DFT results

When La2NiPdO6 (space group R-3) is calculated with r2SCAN+U, the energy above hull is 8 meV/atom and the density is 7.33 g/cm³.

When MnZrCl6 (space group R-3) is calculated with r2SCAN+U+rVV10, the energy above hull is 23 meV/atom and the density is 3.11 g/cm³.

We ran r²SCAN on Ti2Mn2RhIrSi2 (space group P-4m2) and found that its energy above hull is 73 meV/atom, its cohesive energy is 5.44 eV/atom, its density is 9.15 g/cm³ and its formation energy with spin-orbit coupling is -0.725 eV/atom.

We ran r2SCAN+rVV10 on CsAuP (space group Cmce) and found that its energy above hull is 0.0 meV/atom, its cohesive energy is 3.30 eV/atom, its density is 6.64 g/cm³ and its formation energy with spin-orbit coupling is -0.585 eV/atom.

When LiTlTcF6 (space group P-31c) is calculated with r²SCAN, the energy above hull is 27 meV/atom, the cohesive energy is 4.25 eV/atom, the density is 4.77 g/cm³ and the formation energy with spin-orbit coupling is -2.537 eV/atom.

We ran r2SCAN+rVV10 on Pd2SBr2 (space group I41/amd) and found that its energy above hull is 62 meV/atom, its cohesive energy is 3.35 eV/atom and its density is 4.70 g/cm³.

When trisodium bismuthide (space group P-3c1) is calculated with r2SCAN+rVV10, the energy above hull is 0.0 meV/atom, the cohesive energy is 1.98 eV/atom, the density is 3.82 g/cm³ and the formation energy with spin-orbit coupling is -0.485 eV/atom. When Na3Bi (P63/mmc) is measured, the formation enthalpy is -190.5 kJ/mol. When Na3Bi (P63/mmc) is measured, the density is 3.7 g/cm³.

We ran r2SCAN+rVV10 on Rb2AgHgCl6 (space group P21/c) and found that its energy above hull is 28 meV/atom, its cohesive energy is 2.74 eV/atom, its density is 4.10 g/cm³ and its formation energy with spin-orbit coupling is -1.390 eV/atom.

When Zr2ON2 (space group P1) is calculated with r²SCAN, the energy above hull is 0.0 meV/atom, the cohesive energy is 7.16 eV/atom and the density is 5.76 g/cm³.

We ran r²SCAN on LiLa4PdO8 (space group Cmmm) and found that its energy above hull is 13 meV/atom, its cohesive energy is 6.14 eV/atom and its density is 6.48 g/cm³.

When Ra2Zn2Sb2O (space group P63/mmc) is calculated with r2SCAN+rVV10, the energy above hull is 0.0 meV/atom, the cohesive energy is 3.42 eV/atom, the density is 7.24 g/cm³ and the formation energy with spin-orbit coupling is -1.253 eV/atom.

We ran r2SCAN+rVV10 on C16H12N2S (space group P-1) and found that its energy above hull is 233 meV/atom, its cohesive energy is 5.23 eV/atom and its density is 1.41 g/cm³.